Calculated properties

Crystal, Space group, Functional, Twice the first moment of the Eliashberg function α²F(ω) [meV²], "Logarithmic average phonon frequency ω_log in r2SCAN, including any spin-orbit correction [meV]"
Sn5Na, "P-421m, No. 113", "Eliashberg theory (on r2SCAN's linear response, with PBEsol's spin-orbit correction)", 47.4, 8.2